Calculated properties

compound	symmetry	system	theory	work function [eV]
CuPt2Fe (100) surface	P4/mmm	PtCu-terminated, with FePt beneath	r²SCAN	4.9
Ga4Ti2Ho (110) surface	I4/mmm	HoGa2-terminated, with Ga beneath	r²SCAN	4.0
InIrCoZr (100) surface	F-43m	ZrIn-terminated, with CoIr beneath	r²SCAN	3.8
Zr5C3N2 (10-11) surface	R-3m	terminated by a half-occupied layer of Zr, with N, Zr and C beneath	r²SCAN	3.0
Ru7B3 (10-11) surface	P63mc	terminated by 3 Ru, with Ru2B2 beneath	r²SCAN	4.7
Al3Mn4Ta (110) surface	P4/mmm	10.6 Å slab	HISS	4.4
In2Ca (10-10) surface	P63/mmc	Ca-terminated, with In beneath	r²SCAN	2.4
Al7Au3Ho (01-12) surface	R-3c	terminated by a half-occupied layer of Al, with Al and AuAl beneath	r²SCAN	4.3